r²SCAN+D3(BJ)-ATM gives monoclinic C13H10N4O5 (C2) (-1.5% (010) biaxial strain) (remark: doubtful) an electron band mass of 3.52 m0.
r²SCAN+rVV10 gives P42/mnm RuO2(101) on P63/mmc CaIn2P2(0001) a shortest interfacial contact distance of 2.09 Å and an interface dipole potential of 0.83 eV.
r²SCAN predicts that tetragonal YAu4In (P4/mmm) has a plasma energy ħω_p of 5.87 eV, a root mean square (RMS) electron velocity on the Fermi surface of 8.43 ×10⁵ m/s, a resistivity–mean free path product (ρλ) of 12.9 ×10⁻¹⁶ Ω m², a lowest free-carrier plasma energy of 5.35 eV, a maximum plasma frequency of 6.11 eV and a product of resistivity and electron mean free path along the most favourable axis of 12.5 ×10⁻¹⁶ Ω m².
r²SCAN+U gives monoclinic KMnH2BP2O9 (P2_1/c) a single-crystal elastic constant C11 of 121 GPa, a single-crystal elastic constant C12 of 41.8 GPa, a single-crystal elastic constant C13 of 45.9 GPa, a single-crystal elastic constant C22 of 54.8 GPa, a single-crystal elastic constant C23 of 37.7 GPa and a single-crystal elastic constant C33 of 82.0 GPa.
HSE06 predicts that tetragonal NaAlI4 (sodium tetraiodoaluminate) (I-4) (lattice fixed to that of CuAlI4) has a calculated Eg^dir of 4.794 eV.
r²SCAN predicts that orthorhombic Y3Pt4Ga4 (Immm) has a C_abs/V of a small sphere in water (400–700 nm) of 18 μm²/μm³ and a C_abs/V of a small sphere in water (700–1350 nm) of 5.2 μm²/μm³.
LDA predicts that tetragonal IrCuSn4 (P4/mmm) has a calculated bandgap of 0.00 eV.
anisotropic Eliashberg theory in r²SCAN gives Ti4BN2 (Cmcm) a superconducting transition temperature from anisotropic Eliashberg theory with the r2SCAN functional of 0.0 K.
r²SCAN gives orthorhombic La3MoC3 (Cmcm) an unscreened Drude plasma energy of 2.24 eV, a minimum unscreened plasma energy over polarizations of 1.28 eV, a lowest plasmon energy of 11.82 eV, a solar absorptance at zero transmittance of 57 %, a VLT (10 nm film) of 31 % and a width of the hyperbolic region of 0.28 eV.
HSE06 predicts that orthorhombic NiAlS2 (I2_12_12_1) has a calculated minimum direct band gap of 2.05 eV.
r²SCAN gives orthorhombic InAl3P2As2 (Amm2) a longest P bond length in the first coordination shell of 2.537 Å.
r²SCAN+U predicts that monoclinic BaCoF4 (Cc) (remark: without LO-TO splitting) has a highest phonon wavenumber at q = 0 (without LO–TO splitting) of 489 cm^-1.
HSE06 predicts that monoclinic RbOH (rubidium hydroxide) (P2_1/m) has a calculated bandgap of 4.93 eV.
LDA predicts that tetragonal Ta4AuIn3 (P4/mmm) has a calculated bandgap of 0.00 eV.
r²SCAN+U gives Y3FeO6 (Cmc21) (at 300 K) a cubic-to-harmonic force ratio in percent at classical thermal displacements of 16, a percentage of the inverse lifetime of heat-carrying phonons due to four-phonon collisions of 5 and a percentage contribution of tunneling to thermal conductivity of 8.
GLLB-SC gives orthorhombic Na3VB6O13 (P2_12_12_1) (with r2SCAN cell and atomic positions) a calculated minimum direct band gap of 5.40 eV.